[DFT (PBE)] GeZr3O8 (space group I4/mmm, No. 139): unit-cell volume = 259.2 Å³, number of atoms in the cell = 24
[MACE-MPA-0 (machine-learned potential)] YbPdLi4 (space group F-43m, No. 216): unit cell volume = 440.7 Å³, number of formula units Z = 4